We ran DFT-r2SCAN on L12 TiPd3 and found that its plasma energy is 2.63 eV, its root-mean-square Fermi velocity is 3.58 ×10⁵ m/s and its bulk resistivity × electron mean free path is 32.0 ×10⁻¹⁶ Ω m².

When tetragonal LiReO4 (lithium perrhenate) (I4_1cd) is calculated with DFT-r2SCAN, the net magnetization is 0.0 μ_B/atom.

We ran PET-OMat-S (machine-learned potential) on NiZn2Ga (P63/mmc) and found that its second-order elastic constant C44 is 41.21 GPa, its Poisson's ratio from the Hill-averaged bulk and shear moduli is 0.290, its longitudinal wave speed c_L in a polycrystal is 4.775 km/s, its aggregate shear-wave velocity V_S is 2.595 km/s and its Debye characteristic temperature from elastic data is 355.4 K.

We ran r2SCAN+rVV10 on a-Si0.79P0.21O2.105 (remark: a learned potential made the glass) and found that its mass per unit volume is 2.37 g/cm^3.

We ran r2SCAN + spin-orbit coupling on tetragonal Ca2TeSe (P4/mmm) and found that its spin-orbit splitting energy Δ_0 of the valence band is 0.66 eV, its valence-band spin splitting is 0.00 meV, its valence-band spin-splitting coefficient α is 0.00 eV Å, its spin-orbit-induced spin splitting in the conduction band is 0.00 meV and its k-linear conduction-band spin-splitting coefficient is 0.00 eV Å.

When monoclinic VPd3Au2 (C2/m) is calculated with DFT-r2SCAN, the computed E_gap with SO coupling is 0.00 eV.

We ran DFT-r2SCAN on trigonal LiBa2TcH6 (P-3m1) and found that its bulk modulus divided by modulus of rigidity is 1.68, its longitudinal wave velocity is 3.84 km/s, its shear wave velocity is 2.21 km/s, its Debye sound velocity v_D is 2.46 km/s, its Debye temperature θ_D is 309 K and its glass limit of κ_lat is 0.82 W/m·K.

We ran DFT-r2SCAN on hexagonal Cs2S2O6 (cesium dithionate) (P6_3mc) and found that its square root of the c-axis mean-square displacement (MSD) of Cs at 298 K is 0.205 Å, its root-mean-square displacement of cesium perpendicular to the c axis at 298 K is 0.157 Å, its square root of the c-axis mean-square displacement (MSD) of S at 298 K is 0.161 Å, its root-mean-square displacement of sulfur perpendicular to the c axis at 298 K is 0.151 Å, its square root of the c-axis mean-square displacement (MSD) of O at 298 K is 0.202 Å and its root-mean-square displacement of oxygen perpendicular to the c axis at 298 K is 0.185 Å.

We ran DFT-r2SCAN on ScCo2P2 (P4/nmm) and found that its imaginary dielectric function ε_2 (interband only) at 3 eV is 14 and its imaginary dielectric function ε_2 (interband only) at 5 eV is 7.9.

When S_In in tetragonal silver indium sulfide is calculated with DFT-HSE06, the emission linewidth at 300 K for hole capture by the -1 charge state is 0.29 eV.

When hexagonal BiZr4N2S (P-6m2) is calculated with DFT-r2SCAN, the N NQCC (absolute value) is 0.050 MHz, the max. NQR freq. (N) is 0.037 MHz, the V_zz at the S nucleus is 2.55 ×10²¹ V/m², the S quadrupolar asymmetry parameter η_Q is 0.00, the S NQCC (absolute value) is 4.29 MHz and the max. NQR freq. (S) is 2.14 MHz.

We ran r2SCAN+rVV10 on tetragonal Ba3Mn2S6 (I4/mmm) and found that its average on-site harmonic force constant for barium is 66 N/m, its average on-site harmonic force constant for manganese is 123 N/m and its average on-site harmonic force constant for sulfur is 77 N/m.